Computed values

Formula; Space group; Method; Result
L12 PtNi3; Pm-3m; TPSS; "volume of the conventional unit cell 47.48 Å³; number of formula units Z 1"
CaCdAsI; Pmm2; WC; "volume of the conventional unit cell 145.2 Å³; number of formula units Z 1"
KHS; Pmc2_1; PBEsol; "unit cell volume (Z = 4) 368.1 Å³; volume per atom 30.67 Å³"
KLaTi2O6; Fm-3m; PBEsol+U; "unit cell volume 479.6 Å³; number of formula units Z 4"
NaLiZnO2; P3m1; PBEsol; "conventional cell volume 54.00 Å³; number of formula units Z 1"
Cd5Se4Te; Imm2; Stillinger-Weber (force field); "cell volume V 577.2 Å³; number of atoms in the cell 20; volume per atom 28.86 Å³"
Al5N2P2As; I-4m2; PBEsol; "unit cell volume 322.2 Å³; number of atoms in the cell 20; volume per atom 16.11 Å³"
alpha-quartz-type AlPO4; -; r2SCAN; unit cell volume (18 atoms) 233.1 Å³
PdRhCo3; Cmmm; PBEsol; "unit cell volume 240.4 Å³; number of formula units Z 4"
Li4Cl3Br; P4/mmm; PBEsol; "unit cell volume 142.8 Å³; number of atoms in the cell 8"
InGa3P2As2; Fmm2; GFN1-xTB (tight binding); "unit cell volume 754.7 Å³; number of atoms in the cell 32"
SnWO5; I4mm; CHGNet 0.3.0 (machine-learned potential); "unit cell volume 266.7 Å³; number of atoms in the cell 14"
La2NiScO6; P2_1/c; r2SCAN+U; "unit-cell volume (20 atoms) 247.2 Å³; volume per atom 12.36 Å³"
CrNb12O12; Im-3m; r2SCAN; volume of the unit cell (Z = 2) 613.0 Å³
Ti4MnCu3; P4/mmm; r2SCAN; unit cell volume (Z = 1) 112.2 Å³
ThClF3; P-6m2; HSE06; unit cell volume (Z = 1) 88.00 Å³
Sr6N2OF3; C2/m; AM05; unit-cell volume (24 atoms) 445.1 Å³
Tl2CuVSe4; C2/c; r2SCAN+rVV10; "volume of the conventional unit cell 833.0 Å³; number of formula units Z 4"
LaSnH; Cmcm; r2SCAN; unit cell volume (Z = 4) 256.0 Å³
PdFePtNi9; P4mm; MACE-MPA-0 (machine-learned potential); "conventional cell volume 142.2 Å³; number of formula units Z 1"
LiBiO3; R32; SevenNet-l3i5 (machine-learned potential); "conventional cell volume (hexagonal axes) 743.9 Å³; number of formula units Z 12"
Mo2PtRh; Pmm2; BEEF-vdW; "conventional cell volume (4 atoms) 60.77 Å³; volume per atom 15.19 Å³"
Li2HgBr4; Ama2; PBEsol; "volume of the conventional unit cell 778.0 Å³; number of formula units Z 4"
PtNi2; Cmcm; EAM (force field); "conventional cell volume 141.8 Å³; number of formula units Z 4; volume per atom 11.82 Å³"